crystal	space group	case	theory	binding energy of a single interstitial F atom [eV]	volume occupied by a single inserted F atom [Å^3]	change in total magnetic moment of the cell on adding one F atom [μ_B]
IrPt2	P-3m1	interstitial F	DFT-r2SCAN	-1.82	15.7	0.00
GaHf<sub>4</sub>C<sub>2</sub>	Cmcm	fluorine in an interstitial position	DFT-r2SCAN	3.31	7.5	0.00